DFT results

ZrTaTcOs (space group F-43m) by r2SCAN → magnetic moment 0.00 μB/formula unit